r2SCAN+rVV10 predicts that AgI₆Na₂Y [No. 146] has a ΔEf of -1.26 eV per atom.
r²SCAN gives CuAsO2 [C2] an E_nonpolar − E_polar of 69.3 meV/atom.